Within r2SCAN+rVV10, Tl₂Ac₂HfS₆ [C2/m, no. 12] is found to have a distance to the convex hull of 114 meV per atom, an E_coh per atom of 5.11 eV atom⁻¹, a volumetric mass density of 6.19 g cm⁻³ and a formation enthalpy with spin-orbit coupling of -1.671 eV atom⁻¹.
LiCaPdF₆ [P4₂nm, no. 102] was studied in r²SCAN, where its distance to the convex hull equals 69 meV per atom, its E_coh per atom equals 4.18 eV atom⁻¹ and its volumetric mass density equals 3.78 g cm⁻³.
Within r2SCAN+rVV10, NaPbVO₄ [P2₁/m, no. 11] is found to have a distance to the convex hull of 41 meV per atom, an E_coh per atom of 5.11 eV atom⁻¹, a volumetric mass density of 5.37 g cm⁻³ and a formation enthalpy with spin-orbit coupling of -2.124 eV atom⁻¹.
Within r²SCAN, K₄UO₅ [P-1, no. 2] is found to have a distance to the convex hull of 0.0 meV per atom, an E_coh per atom of 4.78 eV atom⁻¹, a volumetric mass density of 4.39 g cm⁻³ and a formation enthalpy with spin-orbit coupling of -2.496 eV atom⁻¹.
NaAgO [I4/mmm, no. 139] was studied in r²SCAN, where its distance to the convex hull equals 0.0 meV per atom, its E_coh per atom equals 3.17 eV atom⁻¹ and its volumetric mass density equals 4.77 g cm⁻³.
Within r2SCAN+rVV10, KAuBrCl₂ [C2/m, no. 12] is found to have a distance to the convex hull of 17 meV per atom, an E_coh per atom of 2.89 eV atom⁻¹, a volumetric mass density of 4.47 g cm⁻³ and a formation enthalpy with spin-orbit coupling of -1.119 eV atom⁻¹.
Within r²SCAN, RbNbO3 [P4mm] is found to have a distance to the convex hull of 19 meV per atom, an E_coh per atom of 5.85 eV atom⁻¹ and a volumetric mass density of 4.64 g cm⁻³.
Within r²SCAN, NaTi₂V₃O₁₂ [R-3c, no. 167] is found to have a distance to the convex hull of 0.0 meV per atom, an E_coh per atom of 6.04 eV atom⁻¹ and a volumetric mass density of 2.93 g cm⁻³.